Formula	Symmetry	Method	Result
In2AlNAs2	#156	GGA-PBEsol	unit cell volume 131.0 Å³; number of formula units Z 1
intermetallic Mg3Lu	#225	HSE	unit cell volume 384.8 Å³; number of formula units Z 4
MnFe3Co3Pt	Pmm2	GGA-PBEsol	unit cell volume (Z = 1) 92.87 Å³; volume per atom 11.61 Å³
Ti3Ni13	P-6m2	EAM (force field)	unit cell volume (Z = 1) 190.4 Å³; volume per atom 11.90 Å³